Calculated properties

rhombohedral Y<sub>2</sub>C (R-3m), -1.5% uniaxial strain along [0001]
functional: PET-OMat-S (machine-learned potential)
lowest optical phonon at the zone centre (negative if imaginary): 131.1 cm⁻¹

ScInN2 (P3m1)
functional: PET-OMat-S (machine-learned potential)
lowest optical phonon at the zone centre (negative if imaginary): 77.35 cm⁻¹